{"formula": "CuNi2Se6", "sg": "Pnnm", "xc": "DFT-r2SCAN", "compression modulus [GPa]": 77}
{"formula": "ZnRuTaO6", "sg": "P42nm", "xc": "DFT-r2SCAN", "G [GPa]": 85.0, "Young's modulus [GPa]": 224, "Poisson's ratio ν": 0.32, "ρ [g cm⁻³]": 7.38, "incompressibility K [GPa]": 204, "universal anisotropy": 1.6}